First-principles data

HSE06+SOC gives electrons in NbPtGa (F-43m) a Seebeck coefficient S at T = 600 K and doping concentration 1e+18 cm⁻³ of -514 μV/K, a Seebeck coefficient S at T = 600 K and doping concentration 1e+19 cm⁻³ of -318 μV/K, a Seebeck coefficient S at T = 600 K and doping concentration 1e+20 cm⁻³ of -145 μV/K and a Seebeck coefficient S at T = 600 K and doping concentration 1e+21 cm⁻³ of -63 μV/K.
HSE06+SOC gives electron carriers in Zn4P6N12S (I-43m, no. 217) a Seebeck coefficient S at T = 600 K and doping concentration 1e+18 cm⁻³ of -596 μV/K, a Seebeck coefficient S at T = 600 K and doping concentration 1e+19 cm⁻³ of -399 μV/K, a Seebeck coefficient S at T = 600 K and doping concentration 1e+20 cm⁻³ of -214 μV/K and a Seebeck coefficient S at T = 600 K and doping concentration 1e+21 cm⁻³ of -103 μV/K.
HSE06+SOC gives holes in BaSe2 (C2/c) a Seebeck coefficient S at T = 600 K and doping concentration 1e+18 cm⁻³ of 715 μV/K, a Seebeck coefficient S at T = 600 K and doping concentration 1e+19 cm⁻³ of 517 μV/K, a Seebeck coefficient S at T = 600 K and doping concentration 1e+20 cm⁻³ of 319 μV/K and a Seebeck coefficient S at T = 600 K and doping concentration 1e+21 cm⁻³ of 128 μV/K.
r²SCAN+SOC predicts that electrons in Ba3SrO4 (Pm-3m) has a Seebeck coefficient S at T = 600 K and doping concentration 1e+18 cm⁻³ of -608 μV/K, a Seebeck coefficient S at T = 600 K and doping concentration 1e+19 cm⁻³ of -411 μV/K, a Seebeck coefficient S at T = 600 K and doping concentration 1e+20 cm⁻³ of -219 μV/K and a Seebeck coefficient S at T = 600 K and doping concentration 1e+21 cm⁻³ of -70 μV/K.
r²SCAN+SOC predicts that holes in TiP2 (Pnma) (remark: The undoped crystal's own electrons and holes change the coefficient by 10 μV/K or more up to 10²¹ per cm³ at 300 K, up to 10²¹ at 600 K and up to 10²¹ at 900 K, and the second set's often at heavier doping and lower temperature too. Those values, of which some even have their sign reversed, hang on the overlap, and on giving electrons and holes the same relaxation time. r2SCAN can close a real gap) has a Seebeck coefficient S at T = 600 K and doping concentration 1e+18 cm⁻³ of -20 μV/K, a Seebeck coefficient S at T = 600 K and doping concentration 1e+19 cm⁻³ of -20 μV/K and a Seebeck coefficient S at T = 600 K and doping concentration 1e+20 cm⁻³ of -18 μV/K.
HSE06+SOC predicts that holes in Ag2SiTe3 (Cmc21) has a Seebeck coefficient S at T = 600 K and doping concentration 1e+18 cm⁻³ of 556 μV/K, a Seebeck coefficient S at T = 600 K and doping concentration 1e+19 cm⁻³ of 363 μV/K, a Seebeck coefficient S at T = 600 K and doping concentration 1e+20 cm⁻³ of 199 μV/K and a Seebeck coefficient S at T = 600 K and doping concentration 1e+21 cm⁻³ of 76 μV/K.
r²SCAN+SOC gives holes in the valence band of Zn4TeSe2S (I-42m, no. 121) a Seebeck coefficient S at T = 600 K and doping concentration 1e+18 cm⁻³ of 602 μV/K, a Seebeck coefficient S at T = 600 K and doping concentration 1e+19 cm⁻³ of 406 μV/K, a Seebeck coefficient S at T = 600 K and doping concentration 1e+20 cm⁻³ of 224 μV/K and a Seebeck coefficient S at T = 600 K and doping concentration 1e+21 cm⁻³ of 91 μV/K.
r²SCAN+SOC predicts that electron carriers in rocksalt CaPo (remark: The undoped crystal's own electrons and holes change the coefficient by 10 μV/K or more up to 10¹⁸ per cm³ at 900 K, and the second set's often at heavier doping and lower temperature too. Those values hang on the gap, and on giving electrons and holes the same relaxation time. r2SCAN usually makes a gap too narrow. HSE06 gives these bands a gap of 1.21 eV) has a Seebeck coefficient S at T = 600 K and doping concentration 1e+18 cm⁻³ of -577 μV/K, a Seebeck coefficient S at T = 600 K and doping concentration 1e+19 cm⁻³ of -380 μV/K, a Seebeck coefficient S at T = 600 K and doping concentration 1e+20 cm⁻³ of -192 μV/K and a Seebeck coefficient S at T = 600 K and doping concentration 1e+21 cm⁻³ of -59 μV/K.